First-principles data

- WMo5Pt2 (P-4m2): PBEsol+DMFT largest lasting magnetic moment of any d shell in the paramagnetic regime 0.141 μB, maximum instantaneous local moment of a d shell 1.776 μB, quasiparticle mass enhancement 1/Z 1.105
- Nb2Au4Cd3 (P-3m1): PBEsol+DMFT largest lasting magnetic moment of any d shell in the paramagnetic regime 0.403 μB, maximum instantaneous local moment of a d shell 1.908 μB, quasiparticle mass enhancement 1/Z 1.248